Compound  Symmetry  Case  experiment  Method  Remark  Result
Ru2GeP  P21/c  -  -  r²SCAN  -  bare conduction-electron plasma energy Ep 1.67 eV; minimum Drude plasma frequency over polarization directions 1.49 eV; energy of the lowest-lying plasmon 22.36 eV; solar absorptance of an opaque sample 52 %; visible light transmittance of a 10 nm film 24 %; width of the hyperbolic region 0.00 eV
C4H7AgN2O3  C2221, no. 20  -  -  r2SCAN+rVV10  -  elastic tensor component C44 10.8 GPa; elastic tensor component C55 7.5 GPa; elastic tensor component C66 7.5 GPa
La3Mg3PdAu2 intermetallic  P-62m, no. 189  -  -  r²SCAN  -  K0 62 GPa
neodymium gold germanide NdAuGe  P63mc, no. 186  -  -  r2SCAN with spin–orbit coupling  The undoped crystal's own electrons and holes change the coefficient by 10 μV/K or more up to 10²⁰ per cm³ at 300 K, up to 10²¹ at 600 K and up to 10²¹ at 900 K, and the second set's often at heavier doping and lower temperature too. Those values, of which some even have their sign reversed, hang on the overlap, and on giving electrons and holes the same relaxation time. r2SCAN can close a real gap  intrinsic Seebeck coefficient at room temperature -9 uV/K; intrinsic Seebeck coefficient at 600 K -13 uV/K; intrinsic Seebeck coefficient at 900 K -14 uV/K
nickel manganese oxide Ni2Mn3O8  Pmn21, no. 31  -  -  HSE06  -  maximum absolute site-projected moment within Mn spheres 2.62 Bohr magnetons; maximum absolute site-projected moment within Ni spheres 1.70 Bohr magnetons; maximum absolute site-projected moment within O spheres 0.11 Bohr magnetons
La2Te3 (lanthanum(III) telluride)  P-4m2, no. 115  no spin  La2Te3 (I-43d): cohesive energy = 4.76 eV per atom (heats of formation); La2Te3 (Th3P4-defect structure, I-43d): density = 6.6 g/cm³  r2SCAN+rVV10  -  density ρ 6.14 g/cm^3; atomization energy per atom 5.03 eV per atom
calcium zinc fluoride CaZn2F6  P-31m, no. 162  -  -  r²SCAN  -  E_above_hull 17 meV per atom; atomization energy per atom 4.27 eV per atom; density ρ 4.06 g/cm^3
Zr3O3N2  Cm, no. 8  H interstitial defect  -  HSE06  -  (+/-) CTL above the VBM 2.95 eV; (+/-) CTL below the CBM 0.93 eV
barium gold tin selenide BaAu2SnSe4  I222, no. 23  -  -  r2SCAN+rVV10  -  E_above_hull 22 meV per atom; atomization energy per atom 3.82 eV per atom; density ρ 6.96 g/cm^3; formation enthalpy with spin-orbit coupling -0.791 eV per atom
Cd4SSe3  Pmm2  -  -  HSE06  -  mean atomic volume 28 Å^3/atom
HfTi2Pd intermetallic  P4mm, no. 99  -  -  r²SCAN  -  imaginary part of the interband dielectric function at 0.5 eV 74; imaginary part of the interband dielectric function at 0.75 eV 58; imaginary part of the interband dielectric function at 1 eV 41; imaginary part of the interband dielectric function at 1.25 eV 43; imaginary part of the interband dielectric function at 1.5 eV 39; imaginary part of the interband dielectric function at 2 eV 18
1L GeSe contacted by Ca2N  -  -  -  r2SCAN+rVV10  the sheet didn't stay whole  unrelaxed work of separation W_sep 2.41 J m⁻²; interlayer spacing at the contact 2.52 Å; contact work function 3.61 eV; vacuum level shift on adding the 2D layer 0.480 eV
film of I4/mmm Li2CN2(101) on P4mm BaTiO3(110)  -  -  -  r2SCAN+rVV10  -  work of interfacial separation 0.693 J m⁻²; shortest interatomic distance across the interface 1.81 Å; dipole-induced potential shift at the interface -0.973 eV
YCoGa3 intermetallic  Pnma, no. 62  -  -  r²SCAN  -  mean atomic volume 17 Å^3/atom
AgCd2(PO4)2  P-1, no. 2  -  -  r²SCAN  -  electron effective mass along a 5.4 m0
Pd2Au7 intermetallic  P-31m, no. 162  -  -  r²SCAN  -  mean Bader atomic volume of palladium 15.5 Å³; mean Bader atomic volume of gold 17.3 Å³
magnesium metagermanate ilmenite  -  -  -  r²SCAN  -  mean surface energy of the equilibrium morphology 1.41 J m⁻²; percentage of total facet area from the dominant form in the equilibrium morphology 24 %; Wulff shape flatness 1.28; particle elongation (Gibbs–Wulff construction) 1; Wulff shape sphericity Ψ 0.95; formation energy of a 5 nm nanoparticle -2.235 eV per atom
CuAu5Zn8 intermetallic  I-4, no. 82  -  -  r²SCAN  -  3d-projected electron count per Cu site in the occupied bands 9.8; mean energy of the filled copper 3d states measured from the Fermi level -3.42 eV; 5d-projected electron count per Au site in the occupied bands 9.8; mean energy of the filled gold 5d states measured from the Fermi level -4.99 eV; 3d-projected electron count per Zn site in the occupied bands 10; mean energy of the filled zinc 3d states measured from the Fermi level -7.73 eV
strontium lead vanadium oxide SrPb3V2O8  Amm2, no. 38  -  -  v2-sregTM  -  electronic density of states near the Fermi level (within about 0.4 eV) 0.258 states/eV per atom; electron spin polarization in an energy window around EF 91.84 %; largest local magnetic moment (spin contribution) 1.012 Bohr magnetons
Hg3Te2S  Imm2, no. 44  -  -  r2SCAN+rVV10  -  mean atomic volume 31 Å^3/atom
CoSb deposited on amorphous ZrO2  -  -  -  r2SCAN with HSE06 band edges  a learned potential made the glass; doubtful  φBp 3.218 eV
manganese chromium vanadium sulfide MnCrVS4  Cm, no. 8  -  -  r²SCAN  -  Cr–S nearest-neighbor distance 2.37 Å; Mn–S nearest-neighbor distance 2.37 Å; V–S nearest-neighbor distance 2.42 Å
cerium manganese iron boride CeMnFeB6  Pbam, no. 55  -  -  r²SCAN  -  mean atomic volume 9 Å^3/atom
Mn2GeS4  Pnma, no. 62  -  ordered moment = 4.7 μB (orthorhombic, for Mn, 4.2 K)  r²SCAN  -  maximum local magnetic moment 4.35 Bohr magnetons; saturation magnetic polarisation Js 0.00 T; magnetic energy difference ΔE = E_other − EFM (lowest-energy other order) -64 meV per magnetic atom
HfNiAs  Pnma  -  -  r²SCAN  -  Ni–As nearest-neighbor distance 2.36 Å; Hf–As nearest-neighbor distance 2.74 Å
lanthanum manganese indium oxide LaMnInO5  Pbam, no. 55  -  -  r2SCAN+U  -  shear modulus μ 66 GPa; Young's modulus 174 GPa
cobalt palladium tin selenide Co2PdSn4Se12  C2/m, no. 12  -  -  r2SCAN+rVV10  -  heat of formation -0.3 eV per atom
ordered Hg0.25Zn0.75Se  Pmn21, no. 31  -  -  r2SCAN+rVV10  -  5d-projected electron count per Hg site in the occupied bands 10; VBM-referenced center of mass of the occupied Hg 5d partial DOS -6.52 eV; 3d-projected electron count per Zn site in the occupied bands 10; VBM-referenced center of mass of the occupied Zn 3d partial DOS -6.55 eV; 4p-projected electron count per Se site in the occupied bands 5.1; VBM-referenced center of mass of the occupied Se 4p partial DOS -2.58 eV
Cs5Nb2S4Cl9  Immm, no. 71  Nb vacancy, in the growth that favours it most  -  r2SCAN+rVV10 with HSE06 band edges  further charges may be stable  formation energy (charge 0, Fermi level at VBM) 2.31 eV; formation energy (charge -1, Fermi level at VBM) 3.10 eV; formation energy (charge -2, Fermi level at VBM) 4.49 eV; formation energy (charge -3, Fermi level at VBM) 6.50 eV
calcium iron arsenide CaFe5As3  P21/m, no. 11  -  -  r²SCAN  -  mean imaginary part of the interband dielectric function from 800 to 2500 nm 26
Ca2IrPdSn4 intermetallic  Amm2, no. 38  -  -  r²SCAN  metallic, and in good metals electrons carry most of the heat  B/G 2.10; vl 3.88 km/s; speed of sound (transverse waves) 2.10 km/s; Debye-averaged speed of sound 2.34 km/s; Debye characteristic temperature 246 K; amorphous limit of the lattice thermal conductivity 0.56 W/(m·K)
CaMgAl2Sn2N6  Cm  -  -  HSE06  -  mean atomic volume 13 Å^3/atom